According to revTPSS, Na2Ta7Nb2C9 (I4/mmm, No. 139) has a unit cell volume of 516.0 Å³ and a number of formula units Z of 2.
According to MS1, Cs3KAu2P2 (Pm) has a unit cell volume of 277.3 Å³ and a number of formula units Z of 1.
According to r²SCAN, Be2Sn2As3P (C2, No. 5) has a unit cell volume of 345.9 Å³ and a number of formula units Z of 2.
According to r²SCAN, Pd3Au4In (Immm, No. 71) has a unit cell volume (Z = 2) of 267.8 Å³.
At the r²SCAN level, Na3Cu4O8 (P-1, No. 2) shows a unit cell volume (Z = 1) of 180.3 Å³.
According to r²SCAN, Sc4AlN3 (P63/mmc) has a unit cell volume of 219.8 Å³ and a number of formula units Z of 2.
At the PET-OMat-S (machine-learned potential) level, Na2Ni3 (C2/m, No. 12) shows a unit cell volume (10 atoms) of 171.4 Å³.
According to r²SCAN, TlGdBeF6 (P21/m, No. 11) has a unit cell volume (Z = 2) of 255.6 Å³.